Simulation summary

Er replacing Li (ErLi) in Na3As-type trilithium phosphide (at (0, 0, 0.25) on the 2b Wyckoff position) was studied in HSE06 hybrid DFT (remark: further charges may be stable; 4f levels left out), where its (+2/+1) defect level above the top of the valence band equals 1.16 eV, its (+2/+1) defect level below the bottom of the conduction band equals 0.14 eV, its (+1/0) defect level above the top of the valence band equals 1.27 eV and its (+1/0) defect level below the bottom of the conduction band equals 0.04 eV.
Within HSE06 hybrid DFT, F replacing S (FS) in wurtz-kesterite Ag2CdSnS4 (2a site at (0.14, 0.33, 0.26)) is found to have a (+1/-1) defect level above the top of the valence band of 1.41 eV and a (+1/-1) defect level below the bottom of the conduction band of 0.17 eV.
Within HSE06 hybrid DFT, a pair made of F replacing O and a vacant Ge site (FO–VGe) in hexagonal germanium oxide (remark: F_O–v_Ge(-3) may not be converged; F_O–v_Ge can rearrange into a lower defect) is found to have a (-1/-3) defect level above the top of the valence band of 4.18 eV and a (-1/-3) defect level below the bottom of the conduction band of 1.29 eV.
Within r²SCAN with HSE06 band edges, a native Ga interstitial (Ga_i) in Sc3GaO6 (R-3) (remark: further charges may be stable) is found to have a (+3/+1) defect level above the top of the valence band of 3.77 eV and a (+3/+1) defect level below the bottom of the conduction band of 2.49 eV.
Within HSE06 hybrid DFT, Ba replacing K (BaK) in K2LiInAs2 (Cmce) (Wyck. 8f, x/a = 0, y/b = 0.17, z/c = 0.73) is found to have a (+1/0) defect level above the top of the valence band of 1.40 eV and a (+1/0) defect level below the bottom of the conduction band of 0.02 eV.
Within r²SCAN+rVV10 with HSE06 band edges, a vacant As site (VAs) in cubic indium(III) arsenide (F-43m) is found to have a (+1/0) defect level above the top of the valence band of 0.42 eV and a (+1/0) defect level below the bottom of the conduction band of 0.00 eV.
Within r²SCAN with HSE06 band edges, interstitial H in SrLaInO4 (Pca21) is found to have a (+1/-1) defect level above the top of the valence band of 3.08 eV and a (+1/-1) defect level below the bottom of the conduction band of 1.22 eV.
Within DD-RSH-CAM, H at an interstitial site (H_i) in ordered Mg0.25Zn0.75O (Cm) is found to have a (+1/0) defect level above the top of the valence band of 4.68 eV, a (+1/0) defect level below the bottom of the conduction band of 0.05 eV, a (0/-1) defect level above the top of the valence band of 4.69 eV and a (0/-1) defect level below the bottom of the conduction band of 0.04 eV.
Se on Hg's site in Hg4BeSe5 (I-4) was studied in HSE06 hybrid DFT (remark: further charges may be stable), where its (+2/+1) defect level above the top of the valence band equals 0.17 eV, its (+2/+1) defect level below the bottom of the conduction band equals 0.45 eV, its (+1/0) defect level above the top of the valence band equals 0.19 eV and its (+1/0) defect level below the bottom of the conduction band equals 0.43 eV.
Within DD-RSH-CAM, Sn on In's site in In2MoO4(TeO3)2 (P21/c) (site 4e at 0.18 0.74 0.13) is found to have a (+1/0) defect level above the top of the valence band of 3.52 eV, a (+1/0) defect level below the bottom of the conduction band of 1.27 eV, a (0/-1) defect level above the top of the valence band of 4.44 eV and a (0/-1) defect level below the bottom of the conduction band of 0.35 eV.
Interstitial H in Cu2O (Pn-3m) was studied in r²SCAN with HSE06 band edges, where its (0/-1) defect level above the top of the valence band equals 1.70 eV and its (0/-1) defect level below the bottom of the conduction band equals 0.33 eV.
N replacing O (NO) in ordered Sr0.5Ca0.5O (I41/amd) was studied in r²SCAN with HSE06 band edges, where its (+3/+2) defect level above the top of the valence band equals 0.11 eV, its (+3/+2) defect level below the bottom of the conduction band equals 4.91 eV, its (+2/+1) defect level above the top of the valence band equals 1.06 eV, its (+2/+1) defect level below the bottom of the conduction band equals 3.96 eV, its (+1/0) defect level above the top of the valence band equals 1.12 eV and its (+1/0) defect level below the bottom of the conduction band equals 3.89 eV.